DFT results

DFT (r2SCAN) gives 119Sn Mössbauer spectroscopy of monoclinic EuSn(PO4)2 (space group #12) a Sn Mössbauer isomer shift with respect to CaSnO3 or SnO2 of -0.09 mm/s, a Sn Mössbauer ΔEQ of 0.44 mm/s, a principal EFG component Vzz at the Sn site of -5.31 ×10²¹ V/m² and an EFG asymmetry (Sn) of 0.22. DFT (r2SCAN) gives 119Sn Mössbauer spectroscopy of monoclinic Na2SnIr2S6 (space group #12) a Sn Mössbauer isomer shift with respect to CaSnO3 or SnO2 of 1.74 mm/s, a Sn Mössbauer ΔEQ of -0.78 mm/s, a principal EFG component Vzz at the Sn site of 9.14 ×10²¹ V/m² and an EFG asymmetry (Sn) of 0.42. DFT (r2SCAN) gives 119Sn Mössbauer spectroscopy of cubic SrCaInSn (space group #216) a Sn Mössbauer isomer shift with respect to CaSnO3 or SnO2 of 2.19 mm/s and a Sn Mössbauer ΔEQ of 0.00 mm/s. DFT (r2SCAN) gives 119Sn Mössbauer spectroscopy of monoclinic Sc6SnGe2Se3 (space group #12) a Sn Mössbauer isomer shift with respect to CaSnO3 or SnO2 of 2.00 mm/s, a Sn Mössbauer ΔEQ of -0.75 mm/s, a principal EFG component Vzz at the Sn site of 8.45 ×10²¹ V/m² and an EFG asymmetry (Sn) of 0.66. DFT (r2SCAN) predicts that 119Sn Mössbauer spectroscopy of triclinic AuInSn (space group #2) has a Sn Mössbauer isomer shift with respect to CaSnO3 or SnO2 of 2.44 mm/s, a Sn Mössbauer ΔEQ of 0.32 mm/s, a principal EFG component Vzz at the Sn site of 3.31 ×10²¹ V/m² and an EFG asymmetry (Sn) of 0.99. DFT (r2SCAN) predicts that 119Sn Mössbauer spectroscopy of tetragonal ZnGa14Sn (space group #123) has a Sn Mössbauer isomer shift with respect to CaSnO3 or SnO2 of 2.57 mm/s, a Sn Mössbauer ΔEQ of -0.46 mm/s, a principal EFG component Vzz at the Sn site of 5.51 ×10²¹ V/m² and an EFG asymmetry (Sn) of 0.00. DFT (r2SCAN) predicts that the 119Sn Mössbauer spectrum of Sr3Sn2 (space group P4/mbm) has a Sn Mössbauer isomer shift with respect to CaSnO3 or SnO2 of 1.98 mm/s. r2SCAN+rVV10 predicts that 119Sn Mössbauer spectroscopy of tetragonal In3SnSe4 (space group #139) has a Sn Mössbauer isomer shift with respect to CaSnO3 or SnO2 of 3.60 mm/s and a Sn Mössbauer ΔEQ of -0.03 mm/s. r2SCAN+rVV10 predicts that 119Sn Mössbauer spectroscopy of monoclinic In5Sn2Bi4 (space group #10) has a Sn Mössbauer isomer shift with respect to CaSnO3 or SnO2 of 2.52 mm/s, a Sn Mössbauer ΔEQ of 0.66 mm/s, a principal EFG component Vzz at the Sn site of -7.94 ×10²¹ V/m² and an EFG asymmetry (Sn) of 0.13. r2SCAN+rVV10 predicts that 119Sn Mössbauer spectroscopy of monoclinic SnF2 (tin(II) fluoride) (space group #12) has a Sn Mössbauer isomer shift with respect to CaSnO3 or SnO2 of 3.66 mm/s, a Sn Mössbauer ΔEQ of 1.84 mm/s, a principal EFG component Vzz at the Sn site of -22.1 ×10²¹ V/m² and an EFG asymmetry (Sn) of 0.13. DFT (r2SCAN) predicts that the 119Sn Mössbauer spectrum of Zr2Ni2Sn (space group P42/mnm) has a Sn Mössbauer isomer shift with respect to CaSnO3 or SnO2 of 1.53 mm/s, a Sn Mössbauer ΔEQ of -0.98 mm/s, a principal EFG component Vzz at the Sn site of 11.8 ×10²¹ V/m² and an EFG asymmetry (Sn) of 0.00. DFT (r2SCAN) predicts that 119Sn Mössbauer spectroscopy of orthorhombic SrSn2F11 (space group #65) has a Sn Mössbauer isomer shift with respect to CaSnO3 or SnO2 of -0.27 mm/s, a Sn Mössbauer ΔEQ of -1.61 mm/s, a principal EFG component Vzz at the Sn site of 19.4 ×10²¹ V/m² and an EFG asymmetry (Sn) of 0.09. DFT (r2SCAN) predicts that 119Sn Mössbauer spectroscopy of monoclinic Y6SnP3S2 (space group #12) has a Sn Mössbauer isomer shift with respect to CaSnO3 or SnO2 of 2.01 mm/s, a Sn Mössbauer ΔEQ of -0.91 mm/s, a principal EFG component Vzz at the Sn site of 10.7 ×10²¹ V/m² and an EFG asymmetry (Sn) of 0.33.